First-principles data

At the r²SCAN+U level, Ni$_2$PdF$_6$ in P4$_2$/mnm, #136 shows a maximum altermagnetic splitting ΔE$_{max}$ of 0.21 eV, a mean altermagnetic spin-splitting energy ⟨ΔE⟩ of 0.049 eV and a stabilization energy of the best altermagnetic state over the best non-altermagnetic state of 4.3 meV per magnetic atom.
At the DFT-r2SCAN level, Sr$_5$Si$_2$Bi in I4/mcm, #140 (remark: metallic, and in good metals electrons carry most of the heat) shows a B/G of 1.32, a longitudinal sound velocity of 4.00 km/s, a shear sound velocity of 2.45 km/s, a v$_m$ of 2.71 km/s, a Debye temperature T$_D$ of 249 K and a minimum phonon thermal conductivity of 0.47 W/m·K.
At the r²SCAN with spin–orbit coupling level, n-type conduction in AgCuZnSnTe$_4$ in I$\bar{4}$, #82 (remark: The undoped crystal's own electrons and holes change the coefficient by 10 μV/K or more up to 10¹⁹ per cm³ at 300 K, up to 10²⁰ at 600 K and up to 10²⁰ at 900 K, and the second set's often at heavier doping and lower temperature too. Those values hang on the overlap, and on giving electrons and holes the same relaxation time. r2SCAN can close a real gap. HSE06 gives these bands a gap of 0.24 eV) shows a thermoelectric power (TEP) at room temperature with doping of 1e+18 per cubic centimetre of -18 μV K⁻¹, a thermoelectric power (TEP) at room temperature with doping of 1e+19 per cubic centimetre of -25 μV K⁻¹, a thermoelectric power (TEP) at room temperature with doping of 1e+20 per cubic centimetre of -54 μV K⁻¹ and a thermoelectric power (TEP) at room temperature with doping of 1e+21 per cubic centimetre of -23 μV K⁻¹.
According to DFT-r2SCAN, CdRuF6 in R-3 has a valence band effective density of states N$_v$ at room temperature of 4.3e+20 cm⁻³ and an absolute energy difference between the majority- and minority-spin VBMs of 0.72 eV.
According to r²SCAN+U, VP$_2$O$_7$ in Fdd2, #43 has an average electron effective mass of 7.90 m_e.
At the DFT-PBEsol level, a substitutional indium impurity at the silicon site (InSi) in Fe$_5$Al$_2$Si in Fmmm, #69 (1/4 substitution) (remark: doubtful) shows an electronic density of states near the Fermi level (within about 0.4 eV) of 0.848 states/eV per atom and a total spin magnetic moment of the cell of 0.019 Bohr magnetons.
At the optPBE-vdW level, BaCuAs in I4$_1$md, #109 (remark: doubtful: it includes the strain energy of another functional's geometry) shows a ΔE$_f$ of -0.8 eV atom⁻¹.
According to r²SCAN with spin–orbit coupling, antifluorite K2PtCl6 in Fm-3m has a Seebeck coefficient α at 900 K without doping of -766 μV K⁻¹.
At the DFT-r2SCAN level, the (010) surface of Mg2Os4Si5 in Ibam (remark: perhaps lowered by a distortion) shows a specific surface energy of 1.4 J m-2.
According to AK13, a substitutional chromium impurity at the cadmium site (CrCd) in B1 CdSe (1/27 substitution) (remark: doubtful: the moment doesn't fit the electron count, so bands are partly filled on this k-mesh) has a total spin magnetic moment of the cell of 3.338 Bohr magnetons and a maximum spin magnetic moment on a single atom of 3.395 Bohr magnetons.
According to r²SCAN+rVV10 with HSE06 band edges, interstitial Ca in rock-salt CaSe in Fm-3m (remark: further charges may be stable) has a (2+/1+) charge transition level above the VBM of 2.79 eV, a (2+/1+) charge transition level below the CBM of 0.18 eV, a (1+/0) charge transition level above the VBM of 2.92 eV and a (1+/0) charge transition level below the CBM of 0.05 eV.
At the DFT-HSE06 level, the AgScS$_2$ (10$\bar{1}$2) surface in P$\bar{3}$m1, #164 (terminated by S over AgSc, from the bulk band edges) shows a valence band maximum below the vacuum level of 6.1 eV.
According to DFT-r2SCAN, HfTe in P-6m2 has an occupation n_5d per Hf atom of 3.3, a mean energy of the filled hafnium 5d states measured from the Fermi level of -3.01 eV, an occupation n_5s per Te atom of 1.6, a mean energy of the filled tellurium 5s states measured from the Fermi level of -13.18 eV, an occupation n_5p per Te atom of 4.2 and a mean energy of the filled tellurium 5p states measured from the Fermi level of -4.93 eV.
At the r²SCAN+rVV10 level, Cu$_2$Pt(NH$_3$)$_2$(CN)$_6$ in P$\bar{3}$m1, #164 shows an average net Bader charge per Cu atom of 0.88 e, an average net Bader charge per Pt atom of 1.07 e, an average net Bader charge per C atom of 0.88 e, an average net Bader charge per N atom of -1.32 e and an average net Bader charge per H atom of 0.41 e.
At the rev-vdW-DF2 level, a substitutional titanium impurity at the tantalum site (TiTa) in Ta$_2$Nb$_2$Ru in I4/mmm, #139 (1/10 substitution) shows an electronic density of states near the Fermi level (within about 0.4 eV) of 0.671 states/eV per atom.
According to DFT-HSE06, RbVOF$_3$ in Pbam, #55 has a computed minimum direct band gap of 4.40 eV.